According to r2SCAN meta-GGA, A15 Cr has a unit-cell volume of 91.68 Å³ and a number of atoms in the cell of 8.
At the HSE06+D3 level, C14H14Cl2HgN2O (P-1) shows a unit-cell volume of 761.9 Å³ and a number of formula units Z of 2.